formula  space group  functional  remark  result
Ga2S2Te  I41md  MACE-MPA-0 (machine-learned potential)  -  cell volume 546.5 Å³; number of formula units Z 4
Co1 W1  Pm-3m, No. 221  HSE12s  not the ground state  conventional cell volume 27.33 Å³; number of formula units Z 1; volume per atom 13.66 Å³
Ge1 O3 Sr1  Pm-3m, No. 221  HSE06 hybrid DFT  -  cell volume V (5 atoms) 54.75 Å³
AgCu  P63/mmc  BEEF-vdW  -  cell volume V 71.91 Å³; number of formula units Z 2
Cd1 Mg3 O8 Sn2  Pm, No. 6  r2SCAN+D3(BJ)-ATM  -  unit cell volume 160.7 Å³; number of formula units Z 1
CsRbMnO3  Cmce  PBE+U  -  unit-cell volume (Z = 8) 1056 Å³; volume per atom 22.01 Å³
Na3YSc2O6  C2/m  r2SCAN meta-GGA  -  unit cell volume 296.6 Å³; number of formula units Z 2
Li1 O4 P1 Zn1  Cc, No. 9  r2SCANh  -  unit cell volume 2661 Å³; number of formula units Z 32
CsCl-type TiRu  -  HSE06 hybrid DFT  -  unit-cell volume (2 atoms) 28.50 Å³
Nb1 Pd3 Pt5  Imm2, No. 44  r2SCAN meta-GGA  -  volume of the unit cell 275.3 Å³; number of formula units Z 2
Li6 Pt1  C2/m, No. 12  PET-OMat-S (machine-learned potential)  -  volume of the conventional unit cell 222.8 Å³; number of formula units Z 2; volume per atom 15.92 Å³
Ca4 Co3 H19 Mg4  R3m, No. 160  r2SCAN meta-GGA  -  cell volume V (hexagonal axes) 871.2 Å³; number of atoms in the cell 90
Ge1 Sb2 Se4  R3m, No. 160  r2SCAN+rVV10  -  conventional cell volume (hexagonal axes) 545.2 Å³; number of formula units Z 3
Ba4 Ir3 Li1 N6  Im-3m, No. 229  r2SCAN meta-GGA  -  volume of the conventional unit cell 564.5 Å³; number of atoms in the cell 28
Al4 Ir2 Mo1 Ru2  P3m1, No. 156  SCAN  -  unit cell volume 148.0 Å³; number of formula units Z 1
HfTiTe6  Pm  vdW-DF3-opt1  -  unit cell volume 220.2 Å³; number of atoms in the cell 8
P3 Sb2 Tl1  P-6m2, No. 187  DFT (PBEsol)  -  unit cell volume 163.4 Å³; number of atoms in the cell 6; volume per atom 27.24 Å³
Au2 Ga1 Y3  P4/mmm, No. 123  DFT-LDA  -  conventional cell volume (Z = 1) 129.6 Å³; volume per atom 21.60 Å³
Bi1 K1 O6 Zr2  C2/m, No. 12  r2SCAN+D3(BJ)  -  unit cell volume 361.8 Å³; number of atoms in the cell 20; volume per atom 18.09 Å³
WN  P63mc  rev-vdW-DF2  -  cell volume 46.82 Å³; number of formula units Z 2
Cl2 S1 Zn2  P-3m1, No. 164  optB88-vdW  -  unit cell volume (Z = 1) 98.15 Å³
C1 Ge1 Si10  P3m1, No. 156  GFN1-xTB (tight binding)  -  volume of the conventional unit cell (Z = 1) 243.7 Å³
In2Al2As3Sb  Pm  DFT-LDA  -  unit cell volume 209.7 Å³; number of formula units Z 1; volume per atom 26.21 Å³
Li2 Nb1 O6 Ta1  R3, No. 146  SevenNet-0+D3(BJ) (machine-learned potential)  -  volume of the unit cell (hexagonal axes) 319.7 Å³; number of atoms in the cell 30
F8 Sn2 Zr1  C2/m, No. 12  r2SCAN+rVV10  -  conventional cell volume (22 atoms) 367.8 Å³; volume per atom 16.72 Å³
Cu3 In2 Ni1  P-3m1, No. 164  HISS  -  unit cell volume (Z = 1) 86.92 Å³; volume per atom 14.49 Å³
Be2 Co3 V1  P-3m1, No. 164  DFT (PBEsol)  -  unit-cell volume 56.88 Å³; number of formula units Z 1
In1 Sc1 Se2  Amm2, No. 38  r2SCAN meta-GGA  -  unit-cell volume (8 atoms) 184.1 Å³
SrPbHf2O6  Fm-3m  SevenNet-l3i5 (machine-learned potential)  -  unit-cell volume (40 atoms) 571.5 Å³
Fe1 I3  C2/m, No. 12  r2SCAN+rVV10  -  unit cell volume (16 atoms) 561.1 Å³
K3Fe2F7  I4/mmm  r2SCAN meta-GGA  -  volume of the unit cell 356.6 Å³; number of formula units Z 2
Ba2 Hf1 O4  I4/mmm, No. 139  r2SCAN+rVV10  -  cell volume V (Z = 2) 231.4 Å³